Crystal, Space group, Functional, Volume of the unit cell [Å³], Number of atoms in the cell
HfZnGaAl, Pmmm, r2SCAN, 64.80, 4